- FeB-type PtY: r2SCAN+D4 unit cell volume 174.9 Å³, number of formula units Z 4
- CuAuMg4 [I422]: PET-MAD-S 1.6 (machine-learned potential) unit cell volume 227.5 Å³, number of atoms in the cell 12
- IrZn2Cu4 [R3m]: PET-OMat-S (machine-learned potential) unit cell volume (hexagonal axes) 275.5 Å³, number of atoms in the cell 21, volume per atom 13.12 Å³
- rutile lead(IV) oxide: RPBE unit cell volume 91.80 Å³, number of formula units Z 2
- ordered Ta0.5Nb0.5P [Imm2]: r²SCAN unit cell volume 380.3 Å³, number of atoms in the cell 24
- Heusler SnPd2Ti [Fm-3m]: GGA-PBEsol unit cell volume (Z = 4) 259.5 Å³
- Ba2RuHgN [P4/mmm]: r2SCAN+SOC unit cell volume (Z = 1) 128.8 Å³
- CoHfAs [Pnma]: GGA-PBE unit cell volume (Z = 4) 179.2 Å³, volume per atom 14.93 Å³